First-principles data

* LaY₂Mg₃Ir₂Pt (space group No. 38): r2SCAN ratio of absorption cross-section to particle volume for a small sphere suspended in water at wavelengths of 400 to 700 nm 16 μm²/μm³, ratio of absorption cross-section to particle volume for a small sphere suspended in water at wavelengths of 700 to 1350 nm 4.9 μm²/μm³
* La₂IrCu intermetallic (space group No. 38): r2SCAN ratio of absorption cross-section to particle volume for a small sphere suspended in water at wavelengths of 400 to 700 nm 15 μm²/μm³, ratio of absorption cross-section to particle volume for a small sphere suspended in water at wavelengths of 700 to 1350 nm 6.6 μm²/μm³
* CuTeSe₂ (space group No. 8): r2SCAN+rVV10 ratio of absorption cross-section to particle volume for a small sphere suspended in water at wavelengths of 400 to 700 nm 22 μm²/μm³, ratio of absorption cross-section to particle volume for a small sphere suspended in water at wavelengths of 700 to 1350 nm 9.3 μm²/μm³
* Ca₃Ge₅ (calcium germanide) (space group No. 63): r2SCAN ratio of absorption cross-section to particle volume for a small sphere suspended in water at wavelengths of 400 to 700 nm 12 μm²/μm³, ratio of absorption cross-section to particle volume for a small sphere suspended in water at wavelengths of 700 to 1350 nm 5.4 μm²/μm³
* Ti6ZnGa2 (space group C2/m): r2SCAN ratio of absorption cross-section to particle volume for a small sphere suspended in water at wavelengths of 400 to 700 nm 13 μm²/μm³, ratio of absorption cross-section to particle volume for a small sphere suspended in water at wavelengths of 700 to 1350 nm 4.8 μm²/μm³
* RhPd₂Au intermetallic (space group No. 166): r2SCAN ratio of absorption cross-section to particle volume for a small sphere suspended in water at wavelengths of 400 to 700 nm 13 μm²/μm³, ratio of absorption cross-section to particle volume for a small sphere suspended in water at wavelengths of 700 to 1350 nm 3.1 μm²/μm³
* Zr2CoCu (space group P4/mmm): r2SCAN ratio of absorption cross-section to particle volume for a small sphere suspended in water at wavelengths of 400 to 700 nm 15 μm²/μm³, ratio of absorption cross-section to particle volume for a small sphere suspended in water at wavelengths of 700 to 1350 nm 7.0 μm²/μm³
* La₃Cu₂Al₇ intermetallic (space group No. 166): r2SCAN ratio of absorption cross-section to particle volume for a small sphere suspended in water at wavelengths of 400 to 700 nm 12 μm²/μm³, ratio of absorption cross-section to particle volume for a small sphere suspended in water at wavelengths of 700 to 1350 nm 3.5 μm²/μm³
* Sc₆Rh₅Si (scandium rhodium silicide) (space group No. 65): r2SCAN ratio of absorption cross-section to particle volume for a small sphere suspended in water at wavelengths of 400 to 700 nm 21 μm²/μm³, ratio of absorption cross-section to particle volume for a small sphere suspended in water at wavelengths of 700 to 1350 nm 5.3 μm²/μm³
* TaZn₈ intermetallic (space group No. 139): r2SCAN ratio of absorption cross-section to particle volume for a small sphere suspended in water at wavelengths of 400 to 700 nm 9.0 μm²/μm³, ratio of absorption cross-section to particle volume for a small sphere suspended in water at wavelengths of 700 to 1350 nm 4.3 μm²/μm³
* La2Cu2Zn3 (space group C2/m): r2SCAN ratio of absorption cross-section to particle volume for a small sphere suspended in water at wavelengths of 400 to 700 nm 19 μm²/μm³, ratio of absorption cross-section to particle volume for a small sphere suspended in water at wavelengths of 700 to 1350 nm 3.9 μm²/μm³
* SrPt₃Ge₂ (strontium platinum germanide) (space group No. 191): r2SCAN ratio of absorption cross-section to particle volume for a small sphere suspended in water at wavelengths of 400 to 700 nm 24 μm²/μm³, ratio of absorption cross-section to particle volume for a small sphere suspended in water at wavelengths of 700 to 1350 nm 5.9 μm²/μm³
* MgIn (space group R-3m): r2SCAN ratio of absorption cross-section to particle volume for a small sphere suspended in water at wavelengths of 400 to 700 nm 7.0 μm²/μm³, ratio of absorption cross-section to particle volume for a small sphere suspended in water at wavelengths of 700 to 1350 nm 2.0 μm²/μm³
* Pt₁₂AgSn₃ intermetallic (space group No. 123): r2SCAN ratio of absorption cross-section to particle volume for a small sphere suspended in water at wavelengths of 400 to 700 nm 12 μm²/μm³, ratio of absorption cross-section to particle volume for a small sphere suspended in water at wavelengths of 700 to 1350 nm 2.8 μm²/μm³
* Ag9Ga2Sn (space group P4/mmm): r2SCAN ratio of absorption cross-section to particle volume for a small sphere suspended in water at wavelengths of 400 to 700 nm 24 μm²/μm³, ratio of absorption cross-section to particle volume for a small sphere suspended in water at wavelengths of 700 to 1350 nm 1.3 μm²/μm³
* Ni₅Ga₃ intermetallic (space group No. 55): r2SCAN ratio of absorption cross-section to particle volume for a small sphere suspended in water at wavelengths of 400 to 700 nm 23 μm²/μm³, ratio of absorption cross-section to particle volume for a small sphere suspended in water at wavelengths of 700 to 1350 nm 4.0 μm²/μm³
* C36 MgNi2 (space group P63/mmc): r2SCAN ratio of absorption cross-section to particle volume for a small sphere suspended in water at wavelengths of 400 to 700 nm 21 μm²/μm³, ratio of absorption cross-section to particle volume for a small sphere suspended in water at wavelengths of 700 to 1350 nm 4.2 μm²/μm³
* BaAu₂GaSi (barium gold gallium silicide) (space group No. 129): r2SCAN ratio of absorption cross-section to particle volume for a small sphere suspended in water at wavelengths of 400 to 700 nm 24 μm²/μm³, ratio of absorption cross-section to particle volume for a small sphere suspended in water at wavelengths of 700 to 1350 nm 6.4 μm²/μm³
* ScNiGa2 (space group Cmcm): r2SCAN ratio of absorption cross-section to particle volume for a small sphere suspended in water at wavelengths of 400 to 700 nm 16 μm²/μm³, ratio of absorption cross-section to particle volume for a small sphere suspended in water at wavelengths of 700 to 1350 nm 5.2 μm²/μm³
* TaFeNiPt intermetallic (space group No. 47): r2SCAN ratio of absorption cross-section to particle volume for a small sphere suspended in water at wavelengths of 400 to 700 nm 9.4 μm²/μm³, ratio of absorption cross-section to particle volume for a small sphere suspended in water at wavelengths of 700 to 1350 nm 3.3 μm²/μm³
* V₂Ru₃Ir intermetallic (space group No. 10): r2SCAN ratio of absorption cross-section to particle volume for a small sphere suspended in water at wavelengths of 400 to 700 nm 6.3 μm²/μm³, ratio of absorption cross-section to particle volume for a small sphere suspended in water at wavelengths of 700 to 1350 nm 2.5 μm²/μm³
* Y₄PdAg₃ intermetallic (space group No. 123): r2SCAN ratio of absorption cross-section to particle volume for a small sphere suspended in water at wavelengths of 400 to 700 nm 35 μm²/μm³, ratio of absorption cross-section to particle volume for a small sphere suspended in water at wavelengths of 700 to 1350 nm 7.1 μm²/μm³
* Hf3Ag (space group Pm-3n): r2SCAN ratio of absorption cross-section to particle volume for a small sphere suspended in water at wavelengths of 400 to 700 nm 16 μm²/μm³, ratio of absorption cross-section to particle volume for a small sphere suspended in water at wavelengths of 700 to 1350 nm 3.6 μm²/μm³
* Hf₂Zn₃Al intermetallic (space group No. 25): r2SCAN ratio of absorption cross-section to particle volume for a small sphere suspended in water at wavelengths of 400 to 700 nm 15 μm²/μm³, ratio of absorption cross-section to particle volume for a small sphere suspended in water at wavelengths of 700 to 1350 nm 5.6 μm²/μm³